rev-vdW-DF2 run on monoclinic BiSb3Se2Te4 [Pm, No. 6] finished: unit cell volume (10 atoms) = 313.7 Å³
hybrid DFT (HSE06) run on orthorhombic La3Rh2In2Ga [Amm2, No. 38] finished: cell volume = 400.3 Å³, number of atoms in the cell = 16, volume per atom = 25.02 Å³